MnRhPdGe (I-4m2) / r2SCAN meta-GGA / cell volume (Z = 2) 114.0 Å³
chalcopyrite CdSiAs2 (I-42d) / GGA-PBE / cell volume V 395.4 Å³ / number of formula units Z 4
Lu2NiSn6 (Cmmm) / r2SCAN meta-GGA / conventional cell volume (Z = 2) 420.1 Å³ / volume per atom 23.34 Å³
FeNbBr6 (C2) / PBE+U / volume of the conventional unit cell 566.9 Å³ / number of formula units Z 2
K2Fe2AlGaH12 (C2) / PET-OMAD-S+D3(BJ) (machine-learned potential) / volume of the conventional unit cell 352.7 Å³ / number of formula units Z 2
HfPtSn (F-43m) / GGA-PBEsol / volume of the unit cell 250.8 Å³ / number of atoms in the cell 12 / volume per atom 20.90 Å³
Pd6GaAl2 (P42/mnm) / r2SCAN meta-GGA / unit cell volume 259.7 Å³ / number of atoms in the cell 18
Ba2CdWO6 (C2/m) / r2SCAN meta-GGA / cell volume V (Z = 2) 292.2 Å³
ScAlTa2O8 (Cmmm) / WC / unit cell volume 264.9 Å³ / number of atoms in the cell 24
Cu4AlGa (Pmmm) / HSE06 hybrid DFT / unit-cell volume 76.73 Å³ / number of formula units Z 1
BaCrF6 (R-3m) / GGA-PBE / unit cell volume (hexagonal axes, 24 atoms) 349.7 Å³ / volume per atom 14.57 Å³
PtFe (R-3m) / GGA-PBEsol (remark: not the ground state) / unit cell volume (hexagonal axes, Z = 6) 160.3 Å³
TiV3MoAs4 (Cm) / GGA-PBEsol / unit cell volume (18 atoms) 282.6 Å³
WSi (P213) / OFR2 / unit cell volume 114.2 Å³ / number of atoms in the cell 8
cubic antiperovskite Ni3CuN / DFT-LDA / unit cell volume 48.66 Å³ / number of formula units Z 1
KCd2RhF8 (P2/m) / r2SCAN meta-GGA / volume of the unit cell (Z = 1) 176.5 Å³